Simulation summary

Crystal & Symmetry & Case & Theory & Remark & Result \\
\hline
Cs2KPuBr6 & Fm-3m & - & r²SCAN+rVV10 & - & E_form -2.00 eV per atom \\
a-(Si0.83Ge0.17)O2 & - & - & r2SCAN & a learned potential made the glass & zero-frequency dielectric constant 4.291 \\
Ti2Pt & I4/mmm & (100) surface, 9.4 Å film & HSE06 & - & electron work function 3.67 eV \\
Fm-3m PbS(100) on Fm-3m KCl(100) & - & - & r²SCAN+rVV10 & - & work per unit area to separate the interface into two free surfaces 0.439 J m⁻²; minimum distance across the interface d_min 3.18 Å; potential step due to the interface dipole 0.810 eV \\
MgIn2S4 & Fd-3m & interstitial In & HSE06 & further charges may be stable & (3+/2+) CTL above the VBM 1.44 eV; (3+/2+) CTL below the CBM 1.31 eV; (2+/+) CTL above the VBM 1.55 eV; (2+/+) CTL below the CBM 1.20 eV; (+/0) CTL above the VBM 2.70 eV; (+/0) CTL below the CBM 0.05 eV \\
TlPuSiS4 & P-1 & - & r²SCAN+rVV10 shifted to the HSE06 gap & - & n(589 nm) at 47° from c 2.33; principal refractive index at 589 nm (41° from b) 2.39; refractive index at 589 nm for light polarized at 42° to a 2.41 \\
VCl3·6H2O & P21/c & - & r²SCAN+U+rVV10 & - & bulk modulus 22 GPa \\
Nb2Co3Ge & P63/mmc & - & HSE06 & doubtful: it includes the strain energy of another functional's geometry & E_form 0.01 eV per atom \\
CuH6N2Br & C2/c & Te at the Br position, 16.7% Te doping & DD-r²SCANH & - & theoretical widest gap in the density of states around EF 2.265 eV; theoretical electronic gap between occupied and empty levels 2.016 eV; net spin magnetisation per cell 1 Bohr magnetons; maximum local spin moment 0.249 Bohr magnetons \\
YAu4Al2 & Pnma & - & r2SCAN & - & theoretical energy gap including spin-orbit interaction 0.00 eV \\
a-Si2N2O & - & Tl at the Si position, site-averaged & HSE06 & this method missed its lab check in oxides; a learned potential made the glass; only 2 of 6 sites gave a value & vertical trap level above the valence band edge for q = -1 → 0 0.25 eV; vertical transition level (-1 → 0), depth below the conduction band minimum 4.38 eV \\
La6MgAl5 & Cmmm & - & r2SCAN & - & resistivity–mean free path product along the worst axis 34.1 ×10⁻¹⁶ Ω m² \\